Calculated properties

Compound & Symmetry & Method & Result \\
\hline
platinum trifluoride & R-3 & r2SCAN & effective density of states for holes at T = 300 K 3.1e+20 cm^-3; energy separation to the next valence band of the same spin 0.00 eV; absolute energy difference between the majority- and minority-spin VBMs 0.44 eV \\
TlCaTiBr6 & C2/c & r2SCAN+U+rVV10 & effective density of states for holes at T = 300 K 2e+20 cm^-3; energy separation to the next valence band of the same spin 0.00 eV; absolute energy difference between the majority- and minority-spin VBMs 0.43 eV \\
Ca2US4 & Pbam & r2SCAN & effective density of states for holes at T = 300 K 2.3e+20 cm^-3; energy separation to the next valence band of the same spin 0.00 eV; absolute energy difference between the majority- and minority-spin VBMs 1.58 eV \\
NaInNpBr6 & P-31c & r2SCAN+rVV10 & effective density of states for holes at T = 300 K 9.1e+18 cm^-3; energy separation to the next valence band of the same spin 0.46 eV; absolute energy difference between the majority- and minority-spin VBMs 0.13 eV \\
Li2Ni3AsO8 & R-3 & r2SCAN+U & effective density of states for holes at T = 300 K 9.7e+19 cm^-3; energy separation to the next valence band of the same spin 0.00 eV; absolute energy difference between the majority- and minority-spin VBMs 1.12 eV \\
ordered Na0.5Li0.5FeCl4 & I-4m2 & r2SCAN+U+rVV10 & effective density of states for holes at T = 300 K 9.1e+20 cm^-3; energy separation to the next valence band of the same spin 0.00 eV; absolute energy difference between the majority- and minority-spin VBMs 0.04 eV \\
MnInF6 & P-1 & r2SCAN+U & effective density of states for holes at T = 300 K 6.2e+19 cm^-3; energy separation to the next valence band of the same spin 1.83 eV; absolute energy difference between the majority- and minority-spin VBMs 2.15 eV \\
gadolinium titanate & Cmc21 & r2SCAN & effective density of states for holes at T = 300 K 3e+20 cm^-3; energy separation to the next valence band of the same spin 0.04 eV; absolute energy difference between the majority- and minority-spin VBMs 0.18 eV \\
KMnCrCl5 & C2/c & r2SCAN+U+rVV10 & effective density of states for holes at T = 300 K 7.5e+20 cm^-3; energy separation to the next valence band of the same spin 0.00 eV; absolute energy difference between the majority- and minority-spin VBMs 1.45 eV \\
CsCaCrCl6 & P312 & r2SCAN+U+rVV10 & effective density of states for holes at T = 300 K 5.2e+20 cm^-3; energy separation to the next valence band of the same spin 0.00 eV; absolute energy difference between the majority- and minority-spin VBMs 0.29 eV \\
AgFeCr2O8 & P-3m1 & r2SCAN+U & effective density of states for holes at T = 300 K 3e+21 cm^-3; energy separation to the next valence band of the same spin 0.00 eV; absolute energy difference between the majority- and minority-spin VBMs 0.00 eV \\
Na3Y3NpTe8 & R-3m & r2SCAN+rVV10 & effective density of states for holes at T = 300 K 2.6e+19 cm^-3; energy separation to the next valence band of the same spin 0.00 eV; absolute energy difference between the majority- and minority-spin VBMs 0.18 eV \\
K3YU2Te6 & C2/m & r2SCAN+rVV10 & effective density of states for holes at T = 300 K 6.6e+20 cm^-3; energy separation to the next valence band of the same spin 0.00 eV; absolute energy difference between the majority- and minority-spin VBMs 1.42 eV \\
NaNiRuF6 & C2/m & r2SCAN+U & effective density of states for holes at T = 300 K 5.1e+20 cm^-3; energy separation to the next valence band of the same spin 0.35 eV; absolute energy difference between the majority- and minority-spin VBMs 0.38 eV \\
CsNpTe2 & P63/mmc & r2SCAN+rVV10 & effective density of states for holes at T = 300 K 1e+19 cm^-3; energy separation to the next valence band of the same spin 0.00 eV; absolute energy difference between the majority- and minority-spin VBMs 1.15 eV \\
Mg2MnPuO6 & R3 & r2SCAN+U & effective density of states for holes at T = 300 K 4.2e+20 cm^-3; energy separation to the next valence band of the same spin 0.14 eV; absolute energy difference between the majority- and minority-spin VBMs 1.58 eV \\
BaFe(SeO4)2 & P-1 & r2SCAN+U & effective density of states for holes at T = 300 K 1.2e+21 cm^-3; energy separation to the next valence band of the same spin 2.27 eV; absolute energy difference between the majority- and minority-spin VBMs 1.36 eV \\
ZnCrTi(PO4)3 & R3c & r2SCAN+U & effective density of states for holes at T = 300 K 5e+20 cm^-3; energy separation to the next valence band of the same spin 0.00 eV; absolute energy difference between the majority- and minority-spin VBMs 0.75 eV \\
C12H8CuN4S2 & C2/c & r2SCAN+rVV10 & effective density of states for holes at T = 300 K 9.6e+20 cm^-3; energy separation to the next valence band of the same spin 0.00 eV; absolute energy difference between the majority- and minority-spin VBMs 0.02 eV \\
V6O11 & P-1 & r2SCAN+U & effective density of states for holes at T = 300 K 2.8e+20 cm^-3; energy separation to the next valence band of the same spin 0.00 eV; absolute energy difference between the majority- and minority-spin VBMs 1.86 eV \\
KCuIrBr6 & C2 & r2SCAN+rVV10 & effective density of states for holes at T = 300 K 1.2e+20 cm^-3; energy separation to the next valence band of the same spin 0.09 eV; absolute energy difference between the majority- and minority-spin VBMs 0.13 eV \\
La2CuFeO6 & R-3 & r2SCAN+U & effective density of states for holes at T = 300 K 4.5e+19 cm^-3; energy separation to the next valence band of the same spin 0.06 eV; absolute energy difference between the majority- and minority-spin VBMs 0.33 eV \\
Sr3Cr2O8 & P-1 & r2SCAN+U & effective density of states for holes at T = 300 K 2.2e+20 cm^-3; energy separation to the next valence band of the same spin 0.00 eV; absolute energy difference between the majority- and minority-spin VBMs 2.28 eV \\
HfVRhAl & F-43m & r2SCAN & effective density of states for holes at T = 300 K 1.1e+19 cm^-3; energy separation to the next valence band of the same spin 0.00 eV; absolute energy difference between the majority- and minority-spin VBMs 0.44 eV \\
Rb3MnCl6 & P21/c & r2SCAN+U+rVV10 & effective density of states for holes at T = 300 K 4.2e+20 cm^-3; energy separation to the next valence band of the same spin 0.00 eV; absolute energy difference between the majority- and minority-spin VBMs 0.60 eV \\
K3Cr(CO3)(PO4) & P21/m & r2SCAN+U & effective density of states for holes at T = 300 K 6.6e+20 cm^-3; energy separation to the next valence band of the same spin 0.00 eV; absolute energy difference between the majority- and minority-spin VBMs 2.54 eV \\
EuInI3 & Cmcm & r2SCAN+rVV10 & effective density of states for holes at T = 300 K 2.6e+21 cm^-3; energy separation to the next valence band of the same spin 0.00 eV; absolute energy difference between the majority- and minority-spin VBMs 1.94 eV \\
K4LaPu3O12 & I4/mmm & r2SCAN & effective density of states for holes at T = 300 K 2.7e+20 cm^-3; energy separation to the next valence band of the same spin 0.27 eV; absolute energy difference between the majority- and minority-spin VBMs 1.40 eV \\
RbEuBi & P4/nmm & r2SCAN+rVV10 & effective density of states for holes at T = 300 K 6.2e+21 cm^-3; energy separation to the next valence band of the same spin 0.00 eV; absolute energy difference between the majority- and minority-spin VBMs 0.93 eV \\
RbLiPuO3 & P21/m & r2SCAN & effective density of states for holes at T = 300 K 2.3e+20 cm^-3; energy separation to the next valence band of the same spin 0.22 eV; absolute energy difference between the majority- and minority-spin VBMs 2.14 eV \\
Eu2TeI2 & R-3m & r2SCAN+rVV10 & effective density of states for holes at T = 300 K 3e+20 cm^-3; energy separation to the next valence band of the same spin 0.00 eV; absolute energy difference between the majority- and minority-spin VBMs 2.27 eV \\
RaWF6 & C2/m & r2SCAN+U & effective density of states for holes at T = 300 K 2.9e+21 cm^-3; energy separation to the next valence band of the same spin 0.00 eV \\